Calculations on C<sub>16</sub>H<sub>4</sub>F<sub>6</sub>P<sub>2</sub>S<sub>2</sub> [P-1] with DD-RSH-CAM yield a calculated energy gap of 3.0 eV. With HSE06, we obtain for RbEuMnO<sub>3</sub> [Cmcm] a calculated energy gap of 1.7 eV. With HSE06, we obtain for La<sub>2</sub>SbAs [R-3m] a calculated energy gap of 0.0 eV. With HSE06, we obtain for Mg<sub>2</sub>MoO<sub>5</sub> [Cmcm] (under 10 GPa) a calculated energy gap of 3.0 eV. Calculations on NaK<sub>2</sub>Br<sub>3</sub> [I4/mmm] (lattice parameters set to NaK<sub>2</sub>Cl<sub>3</sub> values) with DD-r²SCANH yield a calculated energy gap of 7.7 eV. Calculations on 3R-InCuO<sub>2</sub> with GW (G0W0@r²SCAN) yield a calculated energy gap of 1.7 eV. With PBE0, we obtain for Cs<sub>4</sub>Ge(P<sub>2</sub>Se<sub>6</sub>)<sub>2</sub> [Pca2<sub>1</sub>] (remark: it relaxed far from the starting structure) a calculated energy gap of 3.2 eV. In the lab, Cs4Ge(P2Se6)2 (orthorhombic) shows a band gap of 2.0 eV. With HSE06, we obtain for Ag3OsI2Br6 [C2/m] a calculated energy gap of 0.3 eV. With AM05, we obtain for Sc<sub>6</sub>RuSe<sub>2</sub> [P-62m] (under 12 GPa) a calculated energy gap of 0.0 eV. With HSE06, we obtain for NaCrBr<sub>4</sub> [C2/m] a calculated energy gap of 2.3 eV. With HSE12s, we obtain for Sc2Bi4O9 [C2/m] a calculated energy gap of 1.7 eV. With HSE06, we obtain for K<sub>2</sub>La<sub>4</sub>Cu<sub>4</sub>S<sub>9</sub> [C2/m] a calculated energy gap of 1.8 eV. Calculations on NiTiO3 [P1] with HSE06 yield a calculated energy gap of 3.6 eV. Calculations on La2Au [Fm-3m] with LDA yield a calculated energy gap of 0.0 eV. With r²SCAN+rVV10, we obtain for CH<sub>6</sub>N<sub>2</sub>OS [P2<sub>1</sub>/c] a calculated energy gap of 4.0 eV. With HSE06, we obtain for PdAu<sub>5</sub>Cu<sub>4</sub> [Cmmm] a calculated energy gap of 0.0 eV. Calculations on Na<sub>2</sub>CdMoF<sub>8</sub> [C2/m] with HSE06 yield a calculated energy gap of 2.4 eV. Calculations on LiMnHP<sub>2</sub>O<sub>7</sub> [P-1] with HSE06 yield a calculated energy gap of 5.5 eV. With HSE06+D3(BJ), we obtain for MgCdSn<sub>4</sub>O<sub>6</sub> [Pm] (ε<sub>biax</sub> = +2% in the (001) plane, all other strains zero) a calculated energy gap of 1.0 eV. With G0W0@PBE, we obtain for α-calcium silicon nitride (with r2SCAN cell and atomic positions) a calculated energy gap of 5.1 eV. Experiment gives it an optical gap of 4.16 eV (orthorhombic, powder, diffuse reflection spectrum). Calculations on Li<sub>3</sub>IrH<sub>6</sub> [Pnma] with HSE06 yield a calculated energy gap of 4.2 eV. Calculations on BaRhPO<sub>6</sub> [P312] with HSE06 yield a calculated energy gap of 1.4 eV. With HSE06, we obtain for Pb(BF4)Br [C2/m] a calculated energy gap of 4.7 eV. Calculations on Pm<sub>2</sub>MgTiO<sub>6</sub> [P2<sub>1</sub>/c] with r2SCAN (remark: 4f levels left out) yield a calculated energy gap of 3.8 eV. With r²SCAN+D3(BJ), we obtain for C<sub>4</sub>H<sub>8</sub>N<sub>2</sub>O<sub>4</sub> [C2/m] a calculated energy gap of 3.2 eV. With HSE06, we obtain for HoOF [R-3m] (remark: 4f levels left out) a calculated energy gap of 6.8 eV. With HSE06, we obtain for RbPuSnCl<sub>6</sub> [P312] a calculated energy gap of 3.4 eV. With r2SCAN, we obtain for Co<sub>3</sub>FeSe<sub>4</sub> [Cm] a calculated energy gap of 0.0 eV. With LDA, we obtain for CsVOBrCl3 [P1] (-2% biaxial strain in the (100) plane) a calculated energy gap of 0.7 eV. Calculations on RbGe<sub>3</sub>TaO<sub>9</sub> [P-6c2] with r2SCAN yield a calculated energy gap of 4.3 eV. With r²SCAN+rVV10, we obtain for C<sub>8</sub>H<sub>18</sub>Cl<sub>6</sub>N<sub>10</sub>P<sub>6</sub> [P-1] a calculated energy gap of 4.0 eV. With HSEsol, we obtain for AgBi<sub>3</sub>O<sub>6</sub> [P2/m] a calculated energy gap of 1.5 eV.